{"compound": "CuCd2GaTe4", "space_group": "I-4", "method": "DFT-HSE06", "cell volume (Z = 2) [Å³]": 499.8}
{"compound": "Hf3TiS3Se5", "space_group": "Pm", "method": "r2SCAN+D3(BJ)", "cell volume [Å³]": 280.8, "number of formula units Z": 1}
{"compound": "SnTe2", "space_group": "Pnnm", "method": "optPBE-vdW", "cell volume [Å³]": 226.1, "number of atoms in the cell": 6}
{"compound": "CdMgS2", "space_group": "P-4m2", "method": "DFT-r2SCAN", "cell volume (4 atoms) [Å³]": 95.92, "volume per atom [Å³]": 23.98}
{"compound": "HgCd2STe2", "space_group": "Imm2", "method": "Stillinger-Weber (force field)", "cell volume (12 atoms) [Å³]": 368.3}
{"compound": "K2Rb2HClBr2", "space_group": "P2/m", "method": "DFT-HSE06", "cell volume (Z = 1) [Å³]": 285.0}
{"compound": "α-quartz SiO2", "space_group": "P3121", "method": "PBEsol+D3", "cell volume [Å³]": 104.8, "number of formula units Z": 3}
{"compound": "Al4Se3S2", "space_group": "C2/m", "method": "DFT-r2SCAN", "cell volume [Å³]": 352.6, "number of atoms in the cell": 18}
{"compound": "CaHf4TiCo4PtSb6", "space_group": "P3m1", "method": "DFT-r2SCAN", "cell volume [Å³]": 341.0, "number of atoms in the cell": 17}
{"compound": "Nb4GaGeC2", "space_group": "P-6m2", "method": "DFT-r2SCAN", "cell volume [Å³]": 115.3, "number of atoms in the cell": 8}
{"compound": "Zr2SrBaO6", "space_group": "I-42m", "method": "DFT-r2SCAN", "cell volume [Å³]": 287.8, "number of atoms in the cell": 20}
{"compound": "C6H12N3OP", "space_group": "R3m", "method": "HSE06+D3", "cell volume (hexagonal axes, 69 atoms) [Å³]": 542.2, "volume per atom [Å³]": 7.858}
{"compound": "AuKC2", "space_group": "P4_2/mmc", "method": "SevenNet-0 (machine-learned potential)", "cell volume [Å³]": 213.8, "number of formula units Z": 2}
{"compound": "NH3OF4", "space_group": "R3", "method": "r2SCAN+rVV10", "cell volume (hexagonal axes) [Å³]": 388.0, "number of formula units Z": 3}
{"compound": "Cu4Cl2IBr", "space_group": "I-4", "method": "PET-OMAD-S+D3(BJ) (machine-learned potential)", "cell volume [Å³]": 325.7, "number of formula units Z": 2}
{"compound": "MgZnSeS", "space_group": "P3m1", "method": "DFT-HSE06", "cell volume [Å³]": 92.08, "number of formula units Z": 1, "volume per atom [Å³]": 23.02}